CuCo (#166) by vdW-DF-cx (remark: other calculations of this phase find no net moment) → magnetic moment 1.50 μB per formula unit
TiFePt2 (#123) by r²SCAN → magnetic moment 1.97 μB per formula unit
Ni(NH2SO3)2·4H2O (P-1) by r²SCAN+U+rVV10 → magnetic moment 2.00 μB/formula unit
KCrF3 (potassium chromium trifluoride) (#12) by r²SCAN+U → total magnetic moment per formula unit 0.00 μB